Calculated properties

At the r²SCAN+rVV10 level, TaBa3NaS6 [R-3c, #167] shows a calculated smallest direct band-gap energy Eg,dir of 1.66 eV and a calculated Eg^SOC of 1.49 eV.

At the r²SCAN+U level, AgMnP2O8 [C2/m, #12] shows a crystallographic density Dx of 4.23 g/cm^3 and an E_hull (compound itself excluded from the hull) of 16 meV/atom.

At the r2SCAN level, Mg2Li3BrO6 [C2/m, #12] shows a calculated smallest direct band-gap energy Eg,dir of 2.90 eV.

At the r2SCAN level, CaTiVIr2 [I-4m2] shows a magnitude of CQ(Ti) of 29.1 MHz, a highest Ti NQR frequency of 6.24 MHz, an electric field gradient Vzz at V of 2.81 ×10²¹ V/m², an EFG asymmetry parameter η at the V site of 0.00, a magnitude of CQ(V) of 3.54 MHz and a highest V NQR frequency of 0.758 MHz.

At the TASK level, Mo2ZrO8 [C2/m, #12] (-1.6% uniaxial strain along [001]) shows a CBM effective mass of 1.04 mₑ.

At the r2SCAN level, NaHgBF4 [C2/m] shows an E_hull of 76 meV/atom, a cohesive energy Ec of 4.25 eV per atom, a crystallographic density Dx of 4.71 g/cm^3 and a DFT+SOC formation energy of -2.638 eV per atom.

At the r²SCAN+rVV10 level, ZrTe [P4/nmm] shows a relaxation strain of the exfoliated layer of -0.4 %, an interlayer spacing in the crystal of 7.05 Å and a shortest interlayer contact distance d_min of 3.87 Å.

According to r2SCAN, SnCdPb2Te4 [P2/m, #10] has a formation energy from the elements of -0.41 eV per atom.